Simulation summary

According to DFT-r2SCAN, PdPt4 (#71) has a conventional cell volume (10 atoms) of 152.2 Å³.

According to PBE+D3(BJ), WSSe (#156) has a conventional cell volume (Z = 4) of 222.6 Å³ and a volume per atom of 18.55 Å³.

According to r²SCAN+rVV10, Sr9C28O6 (P-3) has a conventional cell volume of 517.3 Å³ and a number of formula units Z of 1.

At the r²SCAN+D3(BJ) level, Sb2SSeTe (#11) shows a conventional cell volume of 289.1 Å³ and a number of formula units Z of 2.